{"compound": "orthorhombic Sr₂CuO₃ (distrontium copper trioxide)", "space_group": "Immm, No. 71", "method": "PBEsol", "cell volume [Å³]": 171.5, "number of atoms in the cell": 12}
{"compound": "rhombohedral Lu₃FeOs₅", "space_group": "R3̄m, No. 166", "method": "LDA", "unit cell volume (hexagonal axes, Z = 6) [Å³]": 875.3, "volume per atom [Å³]": 16.21}
{"compound": "ZrTiCu2", "space_group": "P3m1", "method": "PBE", "cell volume [Å³]": 190.0, "number of atoms in the cell": 12}
{"compound": "orthorhombic SrCoAl₄", "space_group": "Pmma, No. 51", "method": "r2SCAN", "volume of the unit cell (12 atoms) [Å³]": 226.2, "volume per atom [Å³]": 18.85}
{"compound": "trigonal Li₃AlB₆C₆", "space_group": "P3̄1m, No. 162", "method": "r2SCAN+rVV10", "conventional cell volume (Z = 1) [Å³]": 129.3}
{"compound": "rhombohedral Mg₂CdIO₆", "space_group": "R3, No. 146", "method": "r2SCAN", "unit cell volume (hexagonal axes, Z = 3) [Å³]": 353.4, "volume per atom [Å³]": 11.78}
{"compound": "monoclinic MnSnS₄", "space_group": "P2/m, No. 10", "method": "LDA", "unit cell volume [Å³]": 110.4, "number of atoms in the cell": 6, "volume per atom [Å³]": 18.41}
{"compound": "tetragonal Sc₂Co", "space_group": "I4/mcm, No. 140", "method": "PBEsol", "unit cell volume (Z = 4) [Å³]": 214.2, "volume per atom [Å³]": 17.85}
{"compound": "wurtzite ZnTe", "space_group": "P63mc", "method": "PBE", "unit cell volume [Å³]": 118.0, "number of formula units Z": 2}
{"compound": "orthorhombic ThRh₂Si", "space_group": "Cmcm, No. 63", "method": "r2SCAN", "volume of the conventional unit cell [Å³]": 297.0, "number of atoms in the cell": 16}
{"compound": "cubic PbGe₇", "space_group": "P4̄3m, No. 215", "method": "r2SCAN+rVV10", "cell volume V (8 atoms) [Å³]": 197.0, "volume per atom [Å³]": 24.62}
{"compound": "monoclinic LaRhGe", "space_group": "C2/m, No. 12", "method": "r2SCAN+SOC", "volume of the unit cell [Å³]": 267.8, "number of atoms in the cell": 12}
{"compound": "hexagonal-diamond Ge", "space_group": "P63/mmc", "method": "GFN1-xTB (tight binding)", "conventional cell volume (4 atoms) [Å³]": 97.37}
{"compound": "trigonal AlGa₂N₃", "space_group": "P3m1, No. 156", "method": "MACE-MPA-0+D3(BJ) (machine-learned potential)", "unit cell volume [Å³]": 133.1, "number of atoms in the cell": 12}
{"compound": "tetragonal TiMo₅Ir₂", "space_group": "P4̄m2, No. 115", "method": "PBEsol", "unit cell volume (Z = 1) [Å³]": 120.4, "volume per atom [Å³]": 15.05}
{"compound": "rhombohedral Mg₂Cd₂HgTe₅", "space_group": "R3m, No. 160", "method": "r2SCAN", "unit cell volume (hexagonal axes, 30 atoms) [Å³]": 1041, "volume per atom [Å³]": 34.71}